crystal	space group	system	theory	S at carrier concentration 1e+20 cm⁻³ and T = 300 K [μV/K]	S at carrier concentration 1e+21 cm⁻³ and T = 300 K [μV/K]
Ca4Ni3C5	C2/m	electrons	HSE06 + spin-orbit coupling	-1	-13